First-principles data

Formula, Space group, Theory, Real part ε1 of the complex permittivity for 633 nm light, Imaginary permittivity ε″ at 633 nm
Sr₂TiIrO₆, "Fm3̄m, cubic", r2SCAN, 6.6, 0.09
TaNb₂Au, "Cmmm, orthorhombic", r2SCAN, -9.8, 22
Zr₄SbAsP₂, "P6̄m2, hexagonal", r2SCAN, 3.6, 18
KAuTe, "P6₃/mmc, hexagonal", r2SCAN+rVV10, 6.3, 3.6
ZrNbHgC, "P3̄m1, trigonal", r2SCAN, 0.05, 20
MoNi₄Cu₂, "Cmmm, orthorhombic", r2SCAN, -8.0, 34
VMnRu₂, "P4/mmm, tetragonal", r2SCAN, 3.3, 48
SrMgAgZn₂, "Imm2, orthorhombic", r2SCAN, -17, 6.6
SrCuGaSi₂, "I4̄m2, tetragonal", r2SCAN, 9.7, 18
Y₈PtGe₃Te₄, "R3̄m, rhombohedral", r2SCAN+rVV10, 7.0, 10
RhIr5Ga6, Cmmm, r2SCAN, 3.0, 17
La₂Mg₃Ag, "Pmm2, orthorhombic", r2SCAN, -14, 18
YRuSi₂, "P2₁/m, monoclinic", r2SCAN, 5.0, 13
Co2CuAl3, P4/mmm, r2SCAN, -3.0, 12
TiPt₅, "Cmmm, orthorhombic", r2SCAN, -3.0, 45
CaPd₃PtB, "P6/mmm, hexagonal", r2SCAN, -1.6, 18
Ga, "C2/m, monoclinic", r2SCAN, -42, 40
Mg2ZnAl3, R-3m, r2SCAN, -31, 28
Ni₃Ga₂Al₂, "R3̄m, rhombohedral", r2SCAN, -4.4, 9.3
Sr₅Ca₂Sn₃N₂, "Cmmm, orthorhombic", r2SCAN, 9.9, 10
Sc₂IrIn, "P4/mmm, tetragonal", r2SCAN, 0.90, 20
Zr₄CuZn, "P4/mmm, tetragonal", r2SCAN, -0.69, 22
Ba2CrH6, Fm-3m, r2SCAN, 1.7, 0.76
HfTiMn, "Imma, orthorhombic", r2SCAN, 2.3, 26